r2SCAN+rVV10 gives amorphous LaYAlOxNy (La:Y:Al = 54:24:22, O:N = 52:48) (remark: a learned potential made the glass) an average BEC of Al of 2.42 e, an average BEC of La of 3.95 e, an average BEC of N of -3.19 e, an average BEC of O of -2.65 e and an average BEC of Y of 3.55 e.
r2SCAN+rVV10 gives amorphous Al0.51Hf0.49O1.745 (remark: a learned potential made the glass) an average BEC of Al of 2.94 e, an average BEC of Hf of 4.73 e and an average BEC of O of -2.19 e.
r2SCAN+rVV10 predicts that amorphous Hf77Al23 oxide (remark: a learned potential made the glass) has an average BEC of Al of 3.03 e, an average BEC of Hf of 4.86 e and an average BEC of O of -2.35 e.
r2SCAN+rVV10 gives amorphous SiBaOxNy (Si:Ba = 93:7, O:N = 60:40) (remark: a learned potential made the glass) an average BEC of Ba of 2.69 e, an average BEC of N of -2.14 e, an average BEC of O of -1.81 e and an average BEC of Si of 3.18 e.